Calculated properties

* KNb3O5F6 in P6322: r2SCANh volume of the conventional unit cell 517.2 Å³, number of formula units Z 2
* BeCuGaSe3 in Cm: r²SCAN volume of the conventional unit cell (12 atoms) 242.2 Å³, volume per atom 20.18 Å³
* As4S7 in P1: r2SCAN+D4 volume of the conventional unit cell (11 atoms) 329.9 Å³, volume per atom 29.99 Å³
* CPbSeSn in P3m1: DFT-LDA volume of the conventional unit cell (4 atoms) 95.11 Å³
* Al2As2GaP in Imm2: MS2 volume of the conventional unit cell (12 atoms) 265.7 Å³, volume per atom 22.14 Å³
* Co2GeNi2Si3 in Pm: GFN1-xTB (tight binding) volume of the conventional unit cell 102.8 Å³, number of atoms in the cell 8
* S2Sb6Te7 in C2/m: r2SCAN+D3(BJ) volume of the conventional unit cell 931.0 Å³, number of atoms in the cell 30
* AgAuI4 in C2/m: rev-vdW-DF2 volume of the conventional unit cell (12 atoms) 453.0 Å³
* Se3Ta in P21/m: r2SCAN+D3(BJ) volume of the conventional unit cell (16 atoms) 348.0 Å³
* TiTaO4 in Cmc21: SevenNet-0 (machine-learned potential) volume of the conventional unit cell (24 atoms) 310.8 Å³, volume per atom 12.95 Å³
* PtTa4 in I4/m: GGA-PBEsol volume of the conventional unit cell 170.6 Å³, number of atoms in the cell 10, volume per atom 17.06 Å³
* C3H5N3O8 in Cmc21: DFT-LDA volume of the conventional unit cell 696.6 Å³, number of atoms in the cell 76
* Co3La2 in Cmce: r²SCAN volume of the conventional unit cell 399.6 Å³, number of atoms in the cell 20
* Al5Ni2Ta in I4/mmm: r2SCAN+rVV10 volume of the conventional unit cell 218.4 Å³, number of atoms in the cell 16
* Ca2Ni17 in R-3m: r²SCAN volume of the conventional unit cell (hexagonal axes, 57 atoms) 704.5 Å³
* O6Sb2Zn in P42/mnm: GGA-PBE volume of the conventional unit cell 213.3 Å³, number of formula units Z 2